## Al4AuYGe2 (R-3m)
r2SCAN results
K0: 92 GPa